{"compound": "ThLaBa₂O₆", "space_group": "P2₁/c, no. 14", "method": "r2SCAN meta-GGA", "site moments (La) [μB]": 0.04, "site moments (Th) [μB]": 0.07}
{"compound": "RbCr3S5", "space_group": "C2/m", "method": "r2SCAN meta-GGA", "energy of formation [eV per atom]": -1.2}
{"compound": "Ga₃AgBa", "space_group": "I4mm, no. 107", "system": "+0.8% equibiaxial strain in (001)", "method": "OFR2", "density of states within about 0.2 eV of the Fermi level [states/eV per atom]": 0.420, "energy relative to the unstrained cell [meV/atom]": 1.072, "mean in-plane stress, positive in tension [GPa]": 0.625}
{"compound": "TaRhSr₂O₆", "space_group": "I4/m, no. 87", "system": "Ta vacancy defect", "method": "r²SCAN with HSE06 band edges", "remark": "further charges may be stable", "emission width at 300 K (electron capture at charge -4) [eV]": 0.32}
{"compound": "Zn₄SrGe₃", "space_group": "P4/mmm, no. 123", "method": "r2SCAN meta-GGA", "remark": "metallic, and in good metals electrons carry most of the heat", "bulk over shear modulus": 2.12, "longitudinal sound speed [km/s]": 4.24, "transverse sound speed [km/s]": 2.28, "mean sound speed [km/s]": 2.55, "Debye temperature [K]": 283, "minimum lattice thermal conductivity [W/(m K)]": 0.68}
{"compound": "Al₃Co₂Mn₅V₂", "space_group": "I4mm, no. 107", "method": "r²SCAN+DMFT at 600 K with a fixed double counting, paramagnetic, with an assumed rate for phonons", "resistivity at 600 K by DMFT [μΩ cm]": 196, "Seebeck coefficient at 600 K by DMFT [μV/K]": 12}
{"compound": "AlNiMgLa", "space_group": "Amm2, no. 38", "method": "r2SCAN meta-GGA", "resistivity times mean free path along worst axis [×10⁻¹⁶ Ω m²]": 25.3}
{"compound": "RhSc₂B₆", "space_group": "Pbam, no. 55", "method": "r2SCAN meta-GGA", "unscreened plasma energy of free electrons [eV]": 2.50, "least unscreened plasma energy over polarisations [eV]": 2.40, "lowest plasmon [eV]": 21.99, "sunlight absorbed by an opaque piece [%]": 51, "daylight through a 10 nm film [%]": 26, "width of hyperbolic range [eV]": 0.00}
{"compound": "Ba₂OTe", "space_group": "P4/nmm, no. 129", "system": "substitutional N impurity at the O site, at the defect's most favorable μ limit", "method": "r²SCAN+rVV10 with HSE06 band edges", "formation energy with Fermi level in mid gap [eV]": 1.31}
{"compound": "AlCuSeS", "space_group": "I2₁2₁2₁, no. 24", "system": "Se vacancy defect", "method": "DD-RSH-CAM", "transition level above valence band (+2/0) [eV]": 0.97, "transition level below conduction band (+2/0) [eV]": 2.38, "transition level above valence band (0/-1) [eV]": 2.27, "transition level below conduction band (0/-1) [eV]": 1.08, "transition level above valence band (-1/-2) [eV]": 2.87, "transition level below conduction band (-1/-2) [eV]": 0.48}
{"compound": "SnMo₂ZrSe₈", "space_group": "P2/m, no. 10", "method": "HSE06 hybrid DFT", "computed band gap [eV]": 0.0}
{"compound": "ZnRbHTe", "space_group": "P2₁/m, no. 11", "method": "r²SCAN+rVV10", "shear modulus [GPa]": 8, "Young's modulus [GPa]": 21}
{"compound": "Mg₂Er", "space_group": "P6₃/mmc, no. 194", "method": "r2SCAN meta-GGA", "absorption of a small sphere in water (400 to 700 nm) [μm²/μm³]": 23, "absorption of a small sphere in water (700 to 1350 nm) [μm²/μm³]": 5.3}
{"compound": "Sr16Co7SnTe8O48", "space_group": "P-1", "method": "r²SCAN+U", "energy of formation [eV per atom]": -2.2}
{"compound": "In₂AgSbTe₂", "space_group": "I4̄m2, no. 119", "method": "r²SCAN+rVV10", "field gradient Vzz (Ag) [×10²¹ V/m²]": -1.56, "field gradient's asymmetry (Ag)": 0.00, "field gradient Vzz (In) [×10²¹ V/m²]": -3.85, "field gradient's asymmetry (In)": 0.73, "quadrupole coupling size (In) [MHz]": 71.8, "highest NQR line (In) [MHz]": 11.4}
{"compound": "CuCaGe", "space_group": "P6₃/mmc, no. 194", "method": "r2SCAN meta-GGA", "colour CIELAB (L*)": 81, "colour CIELAB (a*)": -9, "colour CIELAB (b*)": 2, "colour CIELAB (C*)": 10}
{"compound": "Hf2ZrCu4Ge4", "space_group": "Immm", "method": "r2SCAN meta-GGA", "mean interband ε2 from 800 to 2500 nm": 24}
{"compound": "Bi₂Na₂K₃Cs", "space_group": "P3m1, no. 156", "method": "r²SCAN+rVV10", "energy above hull [meV/atom]": 24, "cohesive energy [eV/atom]": 1.88, "density [g/cm³]": 3.62, "formation energy with spin-orbit coupling [eV/atom]": -0.509}
{"compound": "Bi₂In₃La", "space_group": "C2/c, no. 15", "method": "r²SCAN+rVV10", "electrons per atom (filled shells, In 5p)": 1.7, "electrons per atom (filled shells, Bi 6s)": 1.7, "band centre from the Fermi level (filled shells, Bi 6s) [eV]": -10.84, "electrons per atom (filled shells, Bi 6p)": 3.2, "band centre from the Fermi level (filled shells, Bi 6p) [eV]": -2.77}
{"compound": "MoWSe₄", "space_group": "P6̄m2, no. 187", "system": "substitutional Nb impurity at the W site, 1 out of 4", "method": "r²SCAN+rVV10", "lattice constant a [Å]": 3.335, "lattice constant c [Å]": 12.88, "mean distance from the doped site to its 6 nearest neighbours [Å]": 2.564, "change in volume per atom [%]": 0.016}
{"compound": "SnPuAgCl₆", "space_group": "P3̄1c, no. 163", "method": "r²SCAN+U", "net moment [μB per atom]": 0.6}
{"compound": "Ni5Ga2Sb", "space_group": "I4/mmm", "method": "r2SCAN meta-GGA", "permittivity at 633 nm (ε1)": -6.8, "permittivity at 633 nm (ε2)": 15}
{"compound": "perovskite KNiF3", "space_group": "Pm-3m", "method": "HSE06+D3", "bulk modulus [GPa]": 88, "lab value": "bulk modulus 85.07 GPa (perovskite, 298 K, adiabatic, ultrasonic pulse)"}
{"compound": "Ru₃V₂", "space_group": "I4/mmm, no. 139", "method": "r2SCAN meta-GGA", "volume [Å³ per atom]": 14}